Crystal  Symmetry  Method  Phonon entropy at 50 K [J/(mol K)]  Phonon entropy at 100 K [J/(mol K)]  Phonon entropy at 200 K [J/(mol K)]  Phonon entropy at 298 K [J/(mol K)]  Phonon entropy at 600 K [J/(mol K)]  Phonon entropy at 1000 K [J/(mol K)]
Ni2MnIn  Fm-3m  r2SCAN  11.2  42.0  95.6  132.0  199.6  250.4
O12Sr4TiZr3  P-1, triclinic  r2SCAN  36  128  314  464  774  1020
Bi2CoO6Sn  P21/c, monoclinic  r2SCAN+U  28  80  177  254  412  536
BaMgMnTe3  Cmcm, orthorhombic  r2SCAN+rVV10  48.6  116.4  207.6  264.6  367.8  443.4